Q: What does PBEsol give for In2AgSn2 [P-3m1]?
A: The lowest optical phonon frequency at Γ (imaginary shown as negative) is 58.71 cm-1.

Task: estimate the r2SCAN result for CoIr₃ [I4/mmm] (remark: not an altermagnet).
Answer: current spin polarization along the optimal direction 0.00 %, largest altermagnetic band splitting 0.00 eV and mean altermagnetic band splitting 0.000 eV

Task: estimate the HSE06+SOC result for holes in IrSbP [P2₁/c].
Answer: Seebeck coefficient (1e+18 cm⁻³ doping, 600 K) 621 μV/K, Seebeck coefficient (1e+19 cm⁻³ doping, 600 K) 424 μV/K, Seebeck coefficient (1e+20 cm⁻³ doping, 600 K) 237 μV/K and Seebeck coefficient (1e+21 cm⁻³ doping, 600 K) 89 μV/K

Task: estimate the PBEsol result for Mg₂Pd₂Al [Immm].
Answer: vL (polycrystal) 5.012 km s⁻¹, speed of sound (shear waves, polycrystal) 2.523 km s⁻¹ and Debye temperature ΘD from the average sound velocity 326.4 K

Task: estimate the r²SCAN with HSE06 band edges result for an iron dopant on a gallium site in ZnInGaO₄ [R3m].
Answer: unpaired-spin count for q = +1 4 and unpaired-spin count for q = 0 5

Task: estimate the r2SCAN result for VRhPt₂ [P4/mmm].
Answer: dip position in the reflection spectrum 400 nm and reflectance at the dip minimum 64 %

Q: What does r2SCAN give for a (112̄0)-oriented surface of HoNiAl [P6̄2m] (spin polarisation off)?
A: The γ_surf is 1.54 J/m^2.

Q: What does GLLB-SC give for 1T-PtS2 [P-3m1] (+3% biaxial strain in the (10-10) plane, other dimensions held)?
A: The calculated smallest direct gap is 1.341 eV.